Calculated properties

* Zr₃La₂Si₄ (P2₁/c): r2SCAN meta-GGA (remark: the magnetic order is undecided) highest magnetic moment on any atom 0.14 μB, net magnetization 0.03 T, abs(P(E_F)) 14 %
* VCu₃Te₄ (P-43m): r²SCANh calculated smallest direct band-gap energy E_g,dir 1.44 eV, calculated E_gap with SO coupling 1.15 eV, ρ_calc 6.03 g/cm^3, energy above the convex hull of competing phases 9 meV/atom
* Ag₂IrMg₆ (P-3m1): r2SCAN meta-GGA calculated electronic band gap 0.0 eV
* MoVTaC₂ (R3m): HSE06 hybrid DFT (remark: doubtful: it includes the strain energy of another functional's geometry) formation energy -0.5 eV per atom